crystal	space group	case	theory	remark	result
LaNi2Cu2	I4/mmm, #139	-	DFT-r2SCAN	-	color coordinate L* 79; a* 2; b* -5; CIE 1976 a,b chroma 5
CaPtP	Pmc21, #26	-	r²SCAN+SOC	The undoped crystal's own electrons and holes change the coefficient by 10 μV/K or more up to 10²⁰ per cm³ at 300 K, up to 10²⁰ at 600 K and up to 10²¹ at 900 K, and the second set's often at heavier doping and lower temperature too. Those values, of which some even have their sign reversed, hang on the overlap, and on giving electrons and holes the same relaxation time. r2SCAN can close a real gap. HSE06 gives these bands no gap	S_undoped(300 K) -23 μV/K; S_undoped(600 K) -33 μV/K; S_undoped(900 K) -43 μV/K
Y5Rh2Ir	Pbam, #55	-	DFT-r2SCAN	-	optical absorption per unit volume of a small spherical particle in water between 400 and 700 nm 15 μm²/μm³; optical absorption per unit volume of a small spherical particle in water between 700 and 1350 nm 5.5 μm²/μm³
osbornite (titanium nitride)	-	dilute solid solution of molybdenum	DFT-r2SCAN	-	enthalpy of solution of Mo substituting for Ti 0.36 eV; enthalpy of solution of Mo substituting for Ti at the solubility limit 0.42 eV; Mo_Ti defect relaxation volume ΔV_rel 1.1 Å³; Mo–vacancy binding energy for Mo on the Ti site 0.13 eV
Rb3Pr3P4S16	P-1, #2	Pr_i	DFT-HSE06	further charges may be stable; 4f levels left out	(+3/+1) level relative to the valence band maximum 1.49 eV; (+3/+1) level's depth below the conduction band minimum 1.78 eV
GdScS3	Pnma, #62	-	DFT-r2SCAN	-	hole mass along the b-axis 0.29 m0; hole mass parallel to the c-axis 1.3 m0; effective mass of holes in the a direction 1.8 m0
Rb2Na2IrO4	P21/c, #14	-	DFT-r2SCAN	-	Bader volume averaged over Rb sites 24.9 Å³; Bader volume averaged over Na sites 8.3 Å³; Bader volume averaged over Ir sites 21.1 Å³; Bader volume averaged over O sites 16.1 Å³
GaAl3N3Sb	-	Vac_Sb^{0} in a sheet, 32-atom simulation cell	DFT-r2SCAN	-	thickness t measured between outermost atomic centres 10.35 Å; average outward displacement of the defect's nearest neighbors 0.047 Å; max. displacement of host atoms 0.327 Å